Formula, Space group, Method, Cell volume per atom [A^3/atom]
Al1 N1 Zr3, Cmcm, r2SCAN, 17.5